| Formula | Space group | Method | Result |
|---|---|---|---|
| Na2CuClBr2 | P3m1 | RPBE+D3 | conventional cell volume 140.6 Å³; number of formula units Z 1 |
| Pd14AuZn | Amm2 | r²SCAN | conventional cell volume (Z = 2) 481.0 Å³ |